Simulation summary

| Crystal | Symmetry | Case | Functional | Remark | Result |
|---|---|---|---|---|---|
| rubidium lanthanum tungstate | C2/m | Rb-on-La antisite defect | r²SCAN with HSE06 band edges | further charges may be stable | zero-phonon energy for electron capture at a centre of charge -1 4.06 eV; reorganization energy for electron capture by the q = -1 defect 1.41 eV; average phonon energy ⟨ħω⟩ for electron trapping at a defect of charge -1 52 meV; lower limit of the Huang-Rhys parameter for electron capture at q = -1 27.0; classical electron capture barrier ΔE_b (initial charge -1) 1.25 eV; luminescence band maximum for radiative capture of an electron by the defect with charge -1 2.65 eV |
| Sb2S3 | P-1 | Sb on S's site, site 2i at 0.28 0.43 0.61 | r²SCAN+rVV10 with HSE06 band edges | - | ZPL position for hole capture by a center of charge -1 1.28 eV; Franck-Condon shift d_FC for capture of a hole by a center of charge -1 0.43 eV; mean phonon energy E_ph for capture of a hole by the -1 charge state 17 meV; lower limit on the Huang–Rhys factor for hole capture by a center of charge -1 25.8; classical activation energy for non-radiative capture of a hole by the defect with charge -1 0.43 eV; photoluminescence peak energy for radiative recombination of a valence-band hole with the defect in charge state -1 0.86 eV |